Simulation summary

## Ti6Sn3N4 (P-6m2)
r²SCAN results
unit cell volume (Z = 1): 176.9 Å³

## Zr2HfC (P63/mmc)
PET-OMat-S (machine-learned potential) results
unit cell volume: 147.9 Å³
number of atoms in the cell: 8

## Cu16Zn8Sn7RuS32 (Cm)
r²SCANh results
unit cell volume: 2514 Å³
number of atoms in the cell: 128

## Ho5O5Br3Cl2 (P4/n)
r²SCAN+rVV10 results
unit cell volume: 1232 Å³
number of formula units Z: 4

## Rb3InP2 (Ibam)
r²SCAN results
unit cell volume: 832.4 Å³
number of formula units Z: 4

## cubic CsPbF3 (Pm-3m)
PBEsol results
unit cell volume (5 atoms): 110.8 Å³

## AgCuBi (C2/m)
PBEsol results
unit cell volume: 242.6 Å³
number of formula units Z: 4
volume per atom: 20.22 Å³

## Bi2SnO6 (P312)
r²SCAN results
unit cell volume (Z = 1): 129.2 Å³

## Mg2SnCl6 (P-31m)
r²SCAN+rVV10 results
unit cell volume: 224.5 Å³
number of atoms in the cell: 9
volume per atom: 24.95 Å³

## C2H6N10S2 (P-1)
PBEsol+D3 results
unit cell volume: 198.5 Å³
number of formula units Z: 1

## ThC (P-3m1)
r²SCAN results
unit cell volume (Z = 5): 190.8 Å³

## TlAgTe2 (I-4m2)
BEEF-vdW results
unit cell volume (8 atoms): 253.2 Å³
volume per atom: 31.65 Å³

## RbGaTe2 (I4/mcm)
HSE06 results
unit cell volume: 562.8 Å³
number of atoms in the cell: 16

## SnSi5Ge6 (P-4m2)
PET-OMAD-S (machine-learned potential) results
unit cell volume (Z = 1): 267.6 Å³

## GaVO4 (Cmmm)
PET-OMAD-S (machine-learned potential) results
unit cell volume: 117.8 Å³
number of atoms in the cell: 12

## MgBeNF (R-3m)
rev-vdW-DF2 results
unit cell volume (hexagonal axes, Z = 6): 219.6 Å³

## Lu2TeH4 (R-3m)
AM05 results
unit cell volume (hexagonal axes): 259.1 Å³
number of atoms in the cell: 21
volume per atom: 12.34 Å³

## SrBaZr2O6 (P4/mmm)
MACE-MPA-0 (machine-learned potential) results
unit cell volume: 151.0 Å³
number of atoms in the cell: 10

## UAmO4 (R-3m)
r²SCAN+U results
unit cell volume (hexagonal axes): 241.2 Å³
number of atoms in the cell: 18

## EuPSe3 (P21/c)
r²SCAN results
unit cell volume (Z = 4): 530.6 Å³

## ZnGaAlO4 (I-4)
r²SCAN results
unit cell volume (14 atoms): 174.2 Å³

## YBiTeSe2 (R3m)
r²SCAN+rVV10 results
unit cell volume (hexagonal axes, 15 atoms): 453.3 Å³

## BaGa3Al (I4mm)
r²SCAN+SOC results
unit cell volume: 227.1 Å³
number of atoms in the cell: 10
volume per atom: 22.71 Å³

## RuNi2Si6 (P-3m1)
PBEsol results
unit cell volume (9 atoms): 122.4 Å³